crystal; symmetry; case; method; remark; result
NaAgLiSb; P63mc; +1% (0001) biaxial strain; DFT-r2SCAN; doubtful; lowest zone-center optical phonon frequency (negative if imaginary) 24.71 1/cm
VMo4; R-3m; -; DFT-PBEsol; -; lowest zone-center optical phonon frequency (negative if imaginary) 211.5 1/cm
MgHg2WN4; I-42m; -; PET-MAD-S 1.6 (machine-learned potential); -; lowest zone-center optical phonon frequency (negative if imaginary) 49.52 1/cm
Rb2OsO2F4; C2/m; +1.5% [010]/[100] shear strain; r²SCAN+D3(BJ)-ATM; -; "lowest zone-center optical phonon frequency (negative if imaginary) 71.88 1/cm; direction-averaged optical dielectric constant 2.574; n_avg (long-wavelength limit, mean over directions) 1.604"
magnesium silicide; Fm-3m; (111) in-plane biaxial strain of +2%, no out-of-plane cell relaxation; N12; -; lowest zone-center optical phonon frequency (negative if imaginary) 247.3 1/cm
YScAl2N4; P4/mmm; -; DFT-PBEsol; -; lowest zone-center optical phonon frequency (negative if imaginary) -228.5 1/cm
IrNi7; Fm-3m; -; DFT-r2SCAN; -; lowest zone-center optical phonon frequency (negative if imaginary) 109.9 1/cm
BaYF5; P4/mmm; -1.5% biaxial strain in the (001) plane; DFT-PBEsol; -; "lowest zone-center optical phonon frequency (negative if imaginary) 89.89 1/cm; direction-averaged optical dielectric constant 2.745; n_avg (long-wavelength limit, mean over directions) 1.657; double refraction (n_e − n_o) -0.023"
BaFe2PAs; I4mm; -; DFT-PBEsol; -; lowest zone-center optical phonon frequency (negative if imaginary) 101.1 1/cm
Zn5Se2Te3; R3m; -; MACE-MPA-0+D3(BJ) (machine-learned potential); -; lowest zone-center optical phonon frequency (negative if imaginary) 26.95 1/cm
Ba4Ta2O9; P63/m; +2.4% uniaxial deformation along [1-100]; DFT-r2SCAN; -; "lowest zone-center optical phonon frequency (negative if imaginary) 36.48 1/cm; direction-averaged optical dielectric constant 3.633; n_avg (long-wavelength limit, mean over directions) 1.906"
MgSiO3; Ibam; +2.25% shear strain between [001] and [010]; DFT-PBEsol; -; lowest zone-center optical phonon frequency (negative if imaginary) 15.44 1/cm
WC-type ZrSe; P-6m2; -; DFT-HSE06; -; lowest zone-center optical phonon frequency (negative if imaginary) 238.3 1/cm
MnCo2CuN; P4/mmm; -; optPBE-vdW; -; lowest zone-center optical phonon frequency (negative if imaginary) 126.9 1/cm
Ba2Pb2As2O; I4/mmm; with the lattice vectors of Ba2Ca2As2O; DFT-r2SCAN; -; lowest zone-center optical phonon frequency (negative if imaginary) -65.61 1/cm
ZrSnPtS6; P3m1; -; r²SCAN+D3(BJ); -; lowest zone-center optical phonon frequency (negative if imaginary) 24.59 1/cm
RuIr5; Cmmm; (001) in-plane biaxial strain of +3%, no out-of-plane cell relaxation; DFT-r2SCAN; -; lowest zone-center optical phonon frequency (negative if imaginary) 95.48 1/cm
Pd3NiSi2; P-4m2; -; DFT-PBEsol; -; lowest zone-center optical phonon frequency (negative if imaginary) 116.1 1/cm
AgBiF4; I41/amd; +1.6% (001) biaxial strain; DFT-r2SCAN; -; lowest zone-center optical phonon frequency (negative if imaginary) 48.14 1/cm
Zn3BN3; P4/mmm; -; DFT (LDA); -; lowest zone-center optical phonon frequency (negative if imaginary) 80.54 1/cm
ordered In0.2Al0.8As0.4Sb0.6; Cm; -; DFT-PBEsol; -; lowest zone-center optical phonon frequency (negative if imaginary) 39.91 1/cm
ordered PbZnSe0.5S0.5Te; Pm; with the lattice vectors of Pb2Sn2SeSTe2; DFT-r2SCAN; doubtful: a control may not isolate what it is meant to, or may not be quite as described; lowest zone-center optical phonon frequency (negative if imaginary) 30.43 1/cm
Cs5AuBr4; I4/mmm; -; DFT-PBEsol; -; lowest zone-center optical phonon frequency (negative if imaginary) 12.99 1/cm
BiNO2F6; Cmmm; P = 1.5 GPa; HSE06+D3; -; lowest zone-center optical phonon frequency (negative if imaginary) -38.01 1/cm
Ba2ZnSeO6; Fm-3m; +2.4% (001) biaxial strain; PET-MAD-S 1.6+D3(BJ) (machine-learned potential); -; lowest zone-center optical phonon frequency (negative if imaginary) 62.98 1/cm
Li9NTe3; Pm-3m; -; DFT-PBEsol; -; "lowest zone-center optical phonon frequency (negative if imaginary) 91.55 1/cm; direction-averaged optical dielectric constant 5.823; mean phonon thermal conductivity κ_ph at a temperature of 300 K 2.346 W/m-K; average lattice thermal conductivity of the isotopically pure crystal at 300 K 2.397 W/m-K; n_avg (long-wavelength limit, mean over directions) 2.413; double refraction (n_e − n_o) 0.000"
ordered In0.75Ga0.25Sb; I-42m; -; WC; -; lowest zone-center optical phonon frequency (negative if imaginary) 39.43 1/cm
ordered Mg0.4Hg0.4Zn0.2Te; I-4m2; -; DFT-PBEsol; -; lowest zone-center optical phonon frequency (negative if imaginary) 19.14 1/cm
CuHg2AlS4; I-42m; -; PET-OMat-S+D3(BJ) (machine-learned potential); -; lowest zone-center optical phonon frequency (negative if imaginary) 39.65 1/cm
Ti2RuPtGa2; P-6m2; -; DFT-PBEsol; -; "lowest zone-center optical phonon frequency (negative if imaginary) 40.20 1/cm; phonon contribution to the basal-plane electrical resistivity at 300 K 32.35 μΩ cm; phonon contribution to the c-axis resistivity at 300 K 24.16 μΩ cm; EPC constant λ 0.529; mean free path l_e of conduction electrons at 300 K 4.192 nm"
RbK2TlBr4; P2/m; +1.2% (001) biaxial strain; DFT-r2SCAN; -; "lowest zone-center optical phonon frequency (negative if imaginary) 30.32 1/cm; direction-averaged optical dielectric constant 2.819; n_avg (long-wavelength limit, mean over directions) 1.679"
TiRh2Ge2; I4/mmm; -; DFT-PBEsol; -; lowest zone-center optical phonon frequency (negative if imaginary) 86.73 1/cm